Simulation summary

crystal; space group; method; mean atoms-in-molecules (AIM) basin volume for Y [Å3]; mean atoms-in-molecules (AIM) basin volume for Co [Å3]; mean atoms-in-molecules (AIM) basin volume for Ga [Å3]
YCo4Ga; P6/mmm, no. 191; r2SCAN meta-GGA; 14.6; 13.9; 16.0